Simulation summary

* Na2Cu4S3 (C2/m), N on S's site, site 4i at 0.35 0 0.46: HSE06 transition level above valence band (0/-1) 0.03 eV, transition level below conduction band (0/-1) 0.74 eV
* Fm-3m SrF2(110) on P3121 BaZnO2(01-12): r2SCAN+rVV10 work of separation 0.961 J/m², shortest distance across 2.35 Å, interface dipole -0.686 eV
* cotunnite SrF₂: r2SCAN + spin-orbit coupling valence spin splitting 0.00 meV, valence spin splitting coefficient α 0.00 eV Å, conduction spin splitting 0.00 meV, conduction spin splitting coefficient α 0.00 eV Å
* GeAsS₃Cl (P-3), (0001) face: r2SCAN+rVV10 surface semilocal ionisation energy 6.44 eV, surface semilocal electron affinity 3.75 eV
* ThCuPO (P4/nmm): r2SCAN states at Fermi level with spin-orbit coupling 0.03 per eV per atom
* LaZn₂ (P6/mmm): r2SCAN elastic constant (C11) 117 GPa, elastic constant (C12) 42.0 GPa, elastic constant (C13) 41.7 GPa, elastic constant (C33) 46.1 GPa, elastic constant (C44) 9.2 GPa
* Sc₃Ni (Pnma), (210) face, no spin: r2SCAN surface energy 1.4 J/m2
* CrN (P-6m2), neutral chromium vacancy, Cr-rich: r2SCAN formation energy 1.2 eV
* Cr₃N (P6₃22), -1.5% biaxial strain in the (0001) plane: HSE12s lowest optical phonon at the zone centre (negative if imaginary) -217.1 cm⁻¹
* Nb₂MoRu₉ (P-3m1): r2SCAN lowest optical phonon at the zone centre (negative if imaginary) 99.58 cm⁻¹
* AgCu (I4₁/amd): PBEsol resistivity times mean free path, ρλ (mean over directions) 7.547 10⁻¹⁶ Ω m², resistivity times mean free path, ρλ (in the basal plane) 7.581 10⁻¹⁶ Ω m², resistivity times mean free path, ρλ (along c) 7.482 10⁻¹⁶ Ω m², Poisson's ratio (Hill average) 0.411
* Sr₂ScPO₆ (Fm-3m): MACE-MPA-0 (machine-learned potential) volume 11 Å³/atom